Simulation summary

Calculations on sulvanite-type copper tantalum telluride with r2SCAN + SOC (remark: The undoped crystal's own electrons and holes change the coefficient by 10 μV/K or more up to 10¹⁸ per cm³ at 900 K, and the second set's often at heavier doping and lower temperature too. Those values hang on the gap, and on giving electrons and holes the same relaxation time. r2SCAN usually makes a gap too narrow. HSE06 gives these bands a gap of 1.58 eV) yield a Seebeck coefficient S (undoped, DOS scattering, 600 K) of 867 μV K⁻¹ and a Seebeck coefficient S (undoped, DOS scattering, 900 K) of 561 μV K⁻¹.

With HSE06 + SOC, we obtain for Cu2MoO4 in Fd-3m a Seebeck coefficient S (undoped, DOS scattering, 900 K) of -721 μV K⁻¹.

With r2SCAN + SOC, we obtain for BiCuZrS4 in Imma (remark: The undoped crystal's own electrons and holes change the coefficient by 10 μV/K or more up to 10¹⁹ per cm³ at 600 K and up to 10²⁰ at 900 K, and the second set's often at heavier doping and lower temperature too. Those values, of which some even have their sign reversed, hang on the gap, and on giving electrons and holes the same relaxation time. r2SCAN usually makes a gap too narrow. HSE06 gives these bands a gap of 0.87 eV) a Seebeck coefficient S (undoped, DOS scattering, 300 K) of -418 μV K⁻¹, a Seebeck coefficient S (undoped, DOS scattering, 600 K) of -260 μV K⁻¹ and a Seebeck coefficient S (undoped, DOS scattering, 900 K) of -198 μV K⁻¹.

Calculations on ScAuGe in P63mc with HSE06 + SOC yield a Seebeck coefficient S (undoped, DOS scattering, 300 K) of 113 μV K⁻¹, a Seebeck coefficient S (undoped, DOS scattering, 600 K) of 67 μV K⁻¹ and a Seebeck coefficient S (undoped, DOS scattering, 900 K) of 48 μV K⁻¹.

With r2SCAN + SOC, we obtain for gamma-indium(II) selenide (remark: The undoped crystal's own electrons and holes change the coefficient by 10 μV/K or more up to 10¹⁸ per cm³ at 900 K, and the second set's often at heavier doping and lower temperature too. Those values hang on the gap, and on giving electrons and holes the same relaxation time. r2SCAN usually makes a gap too narrow. HSE06 gives these bands a gap of 1.13 eV) a Seebeck coefficient S (undoped, DOS scattering, 600 K) of -670 μV K⁻¹ and a Seebeck coefficient S (undoped, DOS scattering, 900 K) of -457 μV K⁻¹.

With HSE06 + SOC, we obtain for pyrite-type silicon diphosphide in Pa-3 a Seebeck coefficient S (undoped, DOS scattering, 300 K) of 4 μV K⁻¹, a Seebeck coefficient S (undoped, DOS scattering, 600 K) of -17 μV K⁻¹ and a Seebeck coefficient S (undoped, DOS scattering, 900 K) of -30 μV K⁻¹.

Calculations on ZnInF3 in Cmcm with HSE06 + SOC yield a Seebeck coefficient S (undoped, DOS scattering, 600 K) of -51 μV K⁻¹ and a Seebeck coefficient S (undoped, DOS scattering, 900 K) of -58 μV K⁻¹.

Calculations on Cu2MgTiSe4 in I-42m with r2SCAN + SOC (remark: The undoped crystal's own electrons and holes change the coefficient by 10 μV/K or more up to 10¹⁸ per cm³ at 600 K and up to 10¹⁹ at 900 K, and the second set's often at heavier doping and lower temperature too. Those values hang on the gap, and on giving electrons and holes the same relaxation time. r2SCAN usually makes a gap too narrow. HSE06 gives these bands a gap of 1.71 eV) yield a Seebeck coefficient S (undoped, DOS scattering, 600 K) of -607 μV K⁻¹ and a Seebeck coefficient S (undoped, DOS scattering, 900 K) of -355 μV K⁻¹.